Simulation summary

r²SCAN run on Ga1 In3 N4 (Cm), nitrogen 1s core state, reference: TiN, in space group 225 finished: binding energy relative to the valence band maximum = 395.35 eV, core-level shift = -1.82 eV, initial-state CLS = -2.11 eV, final-state contribution to the core-level shift = 0.29 eV
r²SCAN run on Fe1 Ga3 (P4_2/mnm), iron 2p core state, reference: LaFePO, in space group 129 finished: binding energy relative to the valence band maximum = 706.64 eV, core-level shift = -0.16 eV, initial-state CLS = -0.41 eV, final-state contribution to the core-level shift = 0.25 eV
HSE06 run on Al1 Ga1 N2 (Pmc2_1), aluminum 2p3/2 core state finished: binding energy relative to the valence band maximum = 70.92 eV
r²SCAN run on Hf3 O8 Zr1 (I-42m), oxygen 1s core state, reference: IrO2, in space group 136 finished: binding energy relative to the valence band maximum = 527.74 eV, core-level shift = -2.26 eV, initial-state CLS = -3.85 eV, final-state contribution to the core-level shift = 1.59 eV
HSE06 run on Bi2 O2 Se1 (I4/mmm), selenium 3d5/2 core state finished: binding energy relative to the valence band maximum = 51.43 eV
r²SCAN run on Bi1 Cu1 O1 Se1 (P4/nmm), oxygen 1s core state, reference: IrO2, in space group 136 finished: binding energy relative to the valence band maximum = 529.86 eV, core-level shift = -0.14 eV, initial-state CLS = -0.48 eV, final-state contribution to the core-level shift = 0.33 eV
HSE06 run on zinc-blende ZnS (F-43m), sulfur 2p3/2 core state finished: binding energy relative to the valence band maximum = 160.31 eV
r²SCAN run on 2H-YCuO2, yttrium 3d core state, reference: yttrium, in space group 194 finished: binding energy relative to the valence band maximum = 156.12 eV, core-level shift = 0.32 eV, initial-state CLS = -1.89 eV, final-state contribution to the core-level shift = 2.21 eV
HSE06 run on Al7 N8 Sc1 (Cm), nitrogen 1s core state finished: binding energy relative to the valence band maximum = 393.57 eV